Calculated properties

| compound | method | result |
|---|---|---|
| Mo(110) on Ta2O5(100) (B-type pentoxide structure) | r2SCAN+rVV10 | film–substrate separation 1.74 Å |
| Be(0001) in contact with MgO(110) | r2SCAN+rVV10 | film–substrate separation 2.17 Å |
| Os(0001) in contact with LaInO₃(100) | r2SCAN+rVV10 | film–substrate separation 1.60 Å |
| Ag(111) in contact with ScPO₄(100) | r2SCAN+rVV10 | film–substrate separation 2.38 Å |
| 1L-MoTe₂ contacted by TaN(100) | r2SCAN+rVV10 | vertical separation dz at the interface 2.88 Å; contact work function 3.08 eV; vacuum-level shift ΔE_vac upon sheet adsorption 1.06 eV |
| Rh(111) in contact with Sr-ended SrHfO₃(101) | r2SCAN+rVV10 | film–substrate separation 2.37 Å |
| Nb(110) in contact with SrO-ended SrTiO₃(001) | r2SCAN+rVV10 | film–substrate separation 2.37 Å |
| Au(111) on SrF2(111) (fluorite structure) | r2SCAN+rVV10 | film–substrate separation 2.66 Å |